Calculated properties

* Co3PtV2 (Cmmm): r²SCAN energy above hull 126 meV/atom, cohesive energy 5.02 eV/atom, states at Fermi level 0.68 per eV per atom, unenhanced Sommerfeld coefficient 9.54 mJ/(mol K²), density 10.75 g/cm³, formation energy with spin-orbit coupling -0.154 eV/atom
* Mn6FePt (P4/mmm): r²SCAN energy above hull 45 meV/atom, cohesive energy 3.91 eV/atom, states at Fermi level 0.53 per eV per atom, unenhanced Sommerfeld coefficient 10.00 mJ/(mol K²), density 8.59 g/cm³, formation energy with spin-orbit coupling -0.191 eV/atom